First-principles data

DFT-r2SCAN run on La3Mg2Al (space group P4/mmm) finished: E_hull = 29 meV atom⁻¹, cohesive energy = 3.34 eV/atom, total DOS at the Fermi energy = 0.82 per eV per atom, band-structure Sommerfeld coefficient γ_band = 11.64 mJ/(mol K²), density = 4.50 g/cm^3
DFT-r2SCAN run on Li3Sr2C6O6N6F (space group P63/m, hexagonal) finished: constant-volume heat capacity at 50 K = 50 J/(mol K), constant-volume heat capacity at 100 K = 142 J/(mol K), constant-volume heat capacity at 200 K = 266 J/(mol K), constant-volume heat capacity at 298 K = 346 J/(mol K), constant-volume heat capacity at 600 K = 480 J/(mol K), constant-volume heat capacity at 1000 K = 545 J/(mol K)
PBEsol+DMFT run on YCoSi (space group P4/nmm) finished: Sommerfeld coefficient γ = 7.995 mJ/(mol K²)
DFT-r2SCAN run on Mo8P5 (space group Pm) finished: E_hull = 31 meV atom⁻¹, cohesive energy = 5.28 eV/atom, total DOS at the Fermi energy = 0.54 per eV per atom, band-structure Sommerfeld coefficient γ_band = 16.4 mJ/(mol K²), density = 8.25 g/cm^3
DFT-r2SCAN run on Zr2VPd (space group P4/mmm, tetragonal) finished: E_hull = 17 meV atom⁻¹, cohesive energy = 5.39 eV/atom, total DOS at the Fermi energy = 0.79 per eV per atom, band-structure Sommerfeld coefficient γ_band = 7.44 mJ/(mol K²), density = 7.60 g/cm^3
PET-MAD, harmonic, on a structure that the potential relaxed and DFT didn't run on NiAuSn2Bi4 (space group C2/m, monoclinic) finished: upper-to-lower edge frequency ratio of the lowest phonon band gap (machine-learning potential, 1 if no gap) = 1.05, EZP (ML potential) = 17.8 meV atom⁻¹, vibrational entropy at 298 K from a machine-learning potential = 390.4 J/(mol K)
DFT-r2SCAN run on AgAu3Zn2 (space group Cmmm, orthorhombic) finished: E_hull = 19 meV atom⁻¹, cohesive energy = 2.85 eV/atom, total DOS at the Fermi energy = 0.24 per eV per atom, band-structure Sommerfeld coefficient γ_band = 3.36 mJ/(mol K²), density = 14.1 g/cm^3, energy of formation including the spin-orbit interaction = -0.168 eV/atom
DFT-r2SCAN run on FeCo7 (space group Fmmm) finished: E_hull = 48 meV atom⁻¹, cohesive energy = 4.73 eV/atom, total DOS at the Fermi energy = 0.59 per eV per atom, band-structure Sommerfeld coefficient γ_band = 11.20 mJ/(mol K²), density = 8.88 g/cm^3
DFT-r2SCAN run on CrFeRh2 (space group Pmmm, orthorhombic) finished: cohesive energy = 4.92 eV/atom, total DOS at the Fermi energy = 0.57 per eV per atom, band-structure Sommerfeld coefficient γ_band = 5.40 mJ/(mol K²), density = 9.83 g/cm^3
DFT-r2SCAN run on Zr2Ni3AuAl2 (space group P3m1) finished: E_hull = 6 meV atom⁻¹, cohesive energy = 5.14 eV/atom, total DOS at the Fermi energy = 0.28 per eV per atom, band-structure Sommerfeld coefficient γ_band = 5.36 mJ/(mol K²), density = 8.19 g/cm^3, energy of formation including the spin-orbit interaction = -0.663 eV/atom
DFT-r2SCAN run on YFeNiGe2 (space group I-4m2) finished: E_hull = 29 meV atom⁻¹, cohesive energy = 4.81 eV/atom, total DOS at the Fermi energy = 0.61 per eV per atom, band-structure Sommerfeld coefficient γ_band = 7.20 mJ/(mol K²), density = 7.10 g/cm^3
DFT-r2SCAN run on hexagonal samarium(III) phosphate (SmPO4) finished: constant-volume heat capacity at 50 K = 18.0 J/(mol K), constant-volume heat capacity at 100 K = 46.2 J/(mol K), constant-volume heat capacity at 200 K = 80.4 J/(mol K), constant-volume heat capacity at 298 K = 100.2 J/(mol K), constant-volume heat capacity at 600 K = 130.2 J/(mol K), constant-volume heat capacity at 1000 K = 141.6 J/(mol K)
DFT-r2SCAN run on BaSr2Ga2Sn2 (space group Immm) finished: E_hull = 0.0 meV atom⁻¹, cohesive energy = 3.28 eV/atom, total DOS at the Fermi energy = 0.28 per eV per atom, band-structure Sommerfeld coefficient γ_band = 4.55 mJ/(mol K²), density = 5.07 g/cm^3, energy of formation including the spin-orbit interaction = -0.735 eV/atom
PBEsol+DMFT run on Ca2NiAu3Ga4 (space group P-4m2, tetragonal) finished: Sommerfeld coefficient γ = 11.81 mJ/(mol K²)
DFT-r2SCAN run on La2MnNi9 (space group Cmmm, orthorhombic) finished: E_hull = 13 meV atom⁻¹, cohesive energy = 4.66 eV/atom, total DOS at the Fermi energy = 0.64 per eV per atom, band-structure Sommerfeld coefficient γ_band = 18.2 mJ/(mol K²), density = 8.30 g/cm^3
DFT-r2SCAN run on natroxalate (sodium ethanedioate) (Na2C2O4) finished: vibrational entropy at 50 K = 10.4 J/(mol K), vibrational entropy at 100 K = 43.2 J/(mol K), vibrational entropy at 200 K = 105.6 J/(mol K), vibrational entropy at 298 K = 153.6 J/(mol K), vibrational entropy at 600 K = 258.4 J/(mol K), vibrational entropy at 1000 K = 348.8 J/(mol K)
DFT-r2SCAN run on ScRu4ZnGa2 (space group P4/mmm, tetragonal) finished: E_hull = 69 meV atom⁻¹, cohesive energy = 4.87 eV/atom, total DOS at the Fermi energy = 0.77 per eV per atom, band-structure Sommerfeld coefficient γ_band = 14.48 mJ/(mol K²), density = 9.59 g/cm^3
DFT-r2SCAN run on La4MgSi3O13 (space group P63) finished: constant-volume heat capacity at 50 K = 63 J/(mol K), constant-volume heat capacity at 100 K = 170 J/(mol K), constant-volume heat capacity at 200 K = 307 J/(mol K), constant-volume heat capacity at 298 K = 380 J/(mol K), constant-volume heat capacity at 600 K = 472 J/(mol K), constant-volume heat capacity at 1000 K = 504 J/(mol K)
DFT-r2SCAN run on Zr3AgN (space group Pm-3m, cubic) finished: E_hull = 55 meV atom⁻¹, cohesive energy = 5.78 eV/atom, total DOS at the Fermi energy = 0.51 per eV per atom, band-structure Sommerfeld coefficient γ_band = 6.00 mJ/(mol K²), density = 7.37 g/cm^3
DFT-r2SCAN run on MgPdAgSn (space group F-43m, cubic) finished: E_hull = 51 meV atom⁻¹, cohesive energy = 3.35 eV/atom, total DOS at the Fermi energy = 0.24 per eV per atom, band-structure Sommerfeld coefficient γ_band = 2.28 mJ/(mol K²), density = 8.32 g/cm^3, energy of formation including the spin-orbit interaction = -0.362 eV/atom
DFT-r2SCAN run on Co2Al (space group Cmcm, orthorhombic) finished: E_hull = 60 meV atom⁻¹, cohesive energy = 4.65 eV/atom, total DOS at the Fermi energy = 0.70 per eV per atom, band-structure Sommerfeld coefficient γ_band = 4.95 mJ/(mol K²), density = 7.00 g/cm^3
PBEsol+DMFT run on TiOsFeAl (space group F-43m, cubic), +2.4% biaxial strain in the (001) plane finished: Sommerfeld coefficient γ = 14.316 mJ/(mol K²)
r2SCAN+U run on rhombohedral La2NiMnO6 (space group R-3) finished: constant-volume heat capacity at 50 K = 33 J/(mol K), constant-volume heat capacity at 100 K = 86 J/(mol K), constant-volume heat capacity at 200 K = 161 J/(mol K), constant-volume heat capacity at 298 K = 199 J/(mol K), constant-volume heat capacity at 600 K = 234 J/(mol K), constant-volume heat capacity at 1000 K = 244 J/(mol K)
PBEsol+DMFT run on V5Si (space group Cmmm, orthorhombic), at 1.5 GPa finished: Sommerfeld coefficient γ = 17.634 mJ/(mol K²)